Simulation summary

Calculations on Ni2Zn (Pnma) with r²SCAN yield an energy above hull of 29 meV/atom, a cohesive energy of 3.73 eV/atom, a states at Fermi level of 0.53 per eV per atom, an unenhanced Sommerfeld coefficient of 3.78 mJ/(mol K²) and a density of 9.06 g/cm³.

Calculations on La3CoSn7 (Amm2) with r²SCAN yield an energy above hull of 7 meV/atom, a cohesive energy of 4.18 eV/atom, a states at Fermi level of 0.39 per eV per atom, an unenhanced Sommerfeld coefficient of 10.1 mJ/(mol K²), a density of 7.38 g/cm³ and a formation energy with spin-orbit coupling of -0.600 eV/atom.

With harmonic phonons (r²SCAN+U, with PBEsol+U's Born charges), we obtain for monoclinic copper mercury manganese oxide (CuHgMn2O6) (C2/m) a ratio of the lowest phonon gap's upper edge to its lower (1 if there is no gap) by r2SCAN+U of 1, a zero-point energy by r2SCAN+U of 70.5 meV per atom, a vibrational entropy at 298 K by r2SCAN+U of 185 J/(mol K), a harmonic heat capacity at 298 K by r2SCAN+U of 185 J/(mol K) and a harmonic heat capacity per volume at 298 K by r2SCAN+U of 2.372 MJ/(m³·K).

Calculations on tetragonal Sc-Ni-Pd compound Sc2NiPd (P4/mmm) with r²SCAN yield an energy above hull of 1 meV/atom, a cohesive energy of 4.89 eV/atom, a states at Fermi level of 0.61 per eV per atom, an unenhanced Sommerfeld coefficient of 5.80 mJ/(mol K²) and a density of 6.33 g/cm³.

Calculations on orthorhombic ScGaTe2Se (Pnma) with PET-MAD, harmonic, at constant volume, on a structure that the potential relaxed and DFT didn't yield a harmonic heat capacity at 298 K by a learned potential of 119.5 J/(mol K).

Calculations on rhombohedral W-Ni compound WNi3 (R-3m) with PBEsol+DMFT yield an electronic heat capacity coefficient γ of 30.116 mJ/(mol K²).

With r²SCAN+rVV10, we obtain for orthorhombic cesium cobalt americium sulfide (CsCoAmS3) (Cmcm) an energy above hull of 0.0 meV/atom, a cohesive energy of 4.38 eV/atom, a states at Fermi level of 0.39 per eV per atom, an unenhanced Sommerfeld coefficient of 5.52 mJ/(mol K²), a density of 5.52 g/cm³ and a formation energy with spin-orbit coupling of -1.467 eV/atom.

Calculations on tetragonal Sr-Y-Pt compound SrYPt2 (P4/mmm) with r²SCAN yield an energy above hull of 41 meV/atom, a cohesive energy of 5.40 eV/atom, a states at Fermi level of 0.45 per eV per atom, an unenhanced Sommerfeld coefficient of 4.28 mJ/(mol K²), a density of 10.27 g/cm³ and a formation energy with spin-orbit coupling of -1.031 eV/atom.